Computed values

TmLiKF₅ (P2₁/c, No. 14), at 300 kelvin by r2SCAN -> frequency ω at which the normalized cumulative κL reaches 50% 48 1/cm, frequency ω at which the normalized cumulative κL reaches 90% 140 1/cm
Ag₃Sr₂ (Cmcm, No. 63) by r2SCAN -> V/N 28.9 Å³ per atom
Ca2ZnN2 (I4/mmm) by r2SCAN -> bulk modulus B 88 GPa
Ga₂AgGe (P4/mmm, No. 123), at the lattice parameters of MgGa₂Ge by OFR2 (remark: doubtful: it relaxed to a cell whose proportions differ from the given one's by over 8%) -> calculated electronic band gap 0.00 eV
Si₁₅B₁₀C₄₃H₃₂ glass (2.327 g/cm3) by r2SCAN+rVV10 (remark: a learned potential made the glass) -> harmonic lattice specific heat CV at 500 K 1.40 kJ/(kg K), harmonic lattice specific heat CV at 600 K 1.56 kJ/(kg K)
Mn3NiSi4 (P21) by r2SCAN -> V/N 11.6 Å³ per atom
Sr2FeTaO6 (P21/c), (10-1) surface, ending in half a plane of O over half a plane of O and O, from the bulk band edges by HSE06 -> valence band maximum below the vacuum level 7.37 eV
C15H12BrN3O (P21) by r2SCAN+rVV10 -> B/G 2.40, P-wave velocity VP 3.15 km/s, transverse sound velocity 1.63 km/s, Debye-averaged speed of sound 1.82 km/s, TD 251 K, minimum phonon thermal conductivity 0.76 W m-1 K-1
Zr2CuGa3 (P63/mmc) by r2SCAN -> ⟨V_Bader⟩(Zr) 16.2 Å³, ⟨V_Bader⟩(Cu) 15.0 Å³, ⟨V_Bader⟩(Ga) 17.1 Å³
NiCeP (P6₃/mmc, No. 194) by r2SCAN -> V/N 18.0 Å³ per atom
C₁₂H₁₀I₃N₂Sb (P-1, No. 2) by r2SCAN+rVV10 -> electric field gradient Vzz at Sb 18.3 ×10²¹ V/m², asymmetry parameter η of the Sb EFG tensor 0.36, magnitude of the Sb quadrupole coupling constant 240 MHz, highest-frequency Sb NQR line 70.2 MHz
Pd₂Co (Immm, No. 71) by r2SCAN -> real part of the dielectric constant at a wavelength of 633 nm -12, optical dielectric constant (imaginary part, 633 nm) 26
PdCuTeO₆ (C2/c, No. 15) by r2SCAN+U -> mean Cu spin magnetic moment including the spin polarization it induces 1 Bohr magnetons
Rh2CoSn (I4/mmm) by r2SCAN + spin-orbit coupling -> μ_orb of Co (spins ∥ c) 0.103 Bohr magnetons, Co orbital moment for magnetization along the a axis 0.098 Bohr magnetons
Na₃SiB₃O₈ (P-4, No. 81) by HSE06 -> calculated smallest direct band-gap energy Eg,dir 7.60 eV
Au₅Y (P4/mmm, No. 123) by r2SCAN -> V/N 19.4 Å³ per atom